First-principles data

formula & space group & method & permittivity at 633 nm (ε1) & permittivity at 633 nm (ε2) \\
\hline
tetragonal LaNbGe & P4/nmm & r²SCAN & 8.3 & 21 \\
Pd2Pt5Al & Pbam & r²SCAN & -17 & 25 \\
RhPtAuIn & Pmmm & r²SCAN & -5.8 & 22 \\
cubic CaRh$_{3}$C & Pm$\bar{3}$m & r²SCAN & 4.5 & 28 \\
tetragonal LaAg$_{2}$Al$_{4}$Si & P4/nmm & r²SCAN & 3.6 & 21 \\
orthorhombic CaCu$_{4}$Ga & Cmmm & r²SCAN & -12 & 7.2 \\
TiPtCu2Zn & P21/m & r²SCAN & 0.22 & 25 \\
Cs2TlAg2Br7 & I4/mmm & r2SCAN+rVV10 & 0.18 & 1.0 \\
Pd8Cu2Ge & C2/m & r²SCAN & -10 & 20 \\
monoclinic Ca$_{2}$Ru$_{2}$Si$_{2}$B & C2/m & r²SCAN & 2.8 & 14 \\
tetragonal Ta$_{4}$Ru$_{5}$Sn & P4/mmm & r²SCAN & 15 & 19 \\
tetragonal Fe$_{2}$CoRh & P4/mmm & r²SCAN & 3.4 & 22 \\
Ti4GaSnN2 & P-6m2 & r²SCAN & 3.9 & 23 \\
monoclinic Y$_{4}$PtAsS$_{2}$ & P2/m & r²SCAN & 4.8 & 4.1 \\
tetragonal Sc$_{2}$TaPt$_{9}$ & P4/mmm & r²SCAN & 21 & 29 \\
tetragonal Er$_{2}$Au$_{2}$Sn & P4$_{2}$/mnm & r²SCAN & 0.68 & 23 \\
BaIrGe & P213 & r²SCAN & 7.4 & 17 \\
cubic EuMgCdTl & F$\bar{4}$3m & r²SCAN & -15 & 16 \\
Sc3In2Se6 & C2/m & r2SCAN+rVV10 & 10 & 4.4 \\
orthorhombic CuScGeTe$_{3}$ & Cmcm & r2SCAN+rVV10 & 19 & 23 \\
monoclinic ZrNbSe$_{4}$ & P2/m & r2SCAN+rVV10 & 1.9 & 8.1 \\
tetragonal YNiSn$_{3}$ & I4mm & r²SCAN & -8.4 & 31 \\
orthorhombic CuAu$_{3}$In & Pmmn & r²SCAN & -13 & 8.4 \\
hexagonal Mn$_{6}$ZnGe$_{6}$ & P6/mmm & r²SCAN & 3.3 & 26 \\
tetragonal Ca$_{2}$AgAu$_{3}$Ga$_{4}$ & P$\bar{4}$m2 & r²SCAN & -13 & 19 \\
Ca2Au3Al4Sn & P-4m2 & r²SCAN & -2.4 & 19 \\
Au5Ge2Sb2 & C2/m & r²SCAN & -12 & 21 \\
monoclinic Mg$_{3}$PtGa$_{3}$ & C2/m & r²SCAN & -10 & 25 \\
orthorhombic Y$_{3}$Au$_{4}$Zn$_{2}$ & Amm2 & r²SCAN & 2.4 & 15 \\
tetragonal MgFeRh$_{4}$Al$_{2}$ & P4/mmm & r²SCAN & 4.9 & 24 \\
hexagonal Sc$_{2}$MnZn$_{3}$ & P6$_{3}$/mmc & r²SCAN & -6.8 & 15 \\
Sc4Cu2AuZn & R-3m & r²SCAN & -1.9 & 8.6 \\